Simulation summary

r2SCAN run on La6YIn2 in C2/m finished: width of the hyperbolic region = 0.00 eV, mean interband ε″ (800–2500 nm) = 55
r2SCAN+rVV10 run on MgIn4Sn2Te5I4 in P3m1, no. 156 finished: mass per unit volume = 5.38 g/cc, E_coh per atom = 2.92 eV/atom
r2SCAN+rVV10 with HSE06 band edges run on GeO in Pca21, no. 29, Ge-site Mg finished: zero-phonon line energy E_ZPL for capture of a hole by the defect with charge -1 = 1.87 eV, Franck–Condon relaxation energy on hole trapping by the -1 charge state = 0.50 eV, avg. phonon energy (h⁺ capture at q = -1) = 46 meV, Huang–Rhys factor (lower bound) for hole capture in the -1 charge state = 10.8, classical barrier for nonradiative hole capture in charge state -1 = 0.96 eV, PL peak position for radiative hole capture by the -1 charge state = 1.38 eV
r2SCAN+rVV10 run on tetragonal Hf3Si2 (110) on top of cubic GaSb (110) finished: minimum distance across the interface d_min = 2.69 angstrom, dipole-induced potential shift at the interface = -0.50 eV